DFT results

Calculations on Ir3 Nb1 (space group No. 221) with r2SCAN meta-GGA yield a vibrational free energy F_vib at T = 50 K of 29 meV/atom, a vibrational free energy F_vib at T = 100 K of 25 meV/atom, a vibrational free energy F_vib at T = 200 K of 7 meV/atom, a vibrational free energy F_vib at T = 298 K of -23 meV/atom, a vibrational free energy F_vib at T = 600 K of -157 meV/atom and a vibrational free energy F_vib at T = 1000 K of -395 meV/atom. Calculations on Ge1 Mg1 Ni1 O4 (space group No. 74) with r2SCAN+U yield a vibrational free energy F_vib at T = 50 K of 75 meV/atom, a vibrational free energy F_vib at T = 100 K of 75 meV/atom, a vibrational free energy F_vib at T = 200 K of 69 meV/atom, a vibrational free energy F_vib at T = 298 K of 57 meV/atom, a vibrational free energy F_vib at T = 600 K of -15 meV/atom and a vibrational free energy F_vib at T = 1000 K of -165 meV/atom. Calculations on CuTeSeCl (space group P21/c) with r2SCAN+rVV10 yield a vibrational free energy F_vib at T = 50 K of 24 meV/atom, a vibrational free energy F_vib at T = 100 K of 18 meV/atom, a vibrational free energy F_vib at T = 200 K of -7 meV/atom, a vibrational free energy F_vib at T = 298 K of -43 meV/atom, a vibrational free energy F_vib at T = 600 K of -197 meV/atom and a vibrational free energy F_vib at T = 1000 K of -462 meV/atom. With r2SCAN meta-GGA, we obtain for ordered Ga0.5Al0.5F3 (space group No. 148) a vibrational free energy F_vib at T = 50 K of 65 meV/atom, a vibrational free energy F_vib at T = 100 K of 64 meV/atom, a vibrational free energy F_vib at T = 200 K of 56 meV/atom, a vibrational free energy F_vib at T = 298 K of 41 meV/atom, a vibrational free energy F_vib at T = 600 K of -43 meV/atom and a vibrational free energy F_vib at T = 1000 K of -209 meV/atom.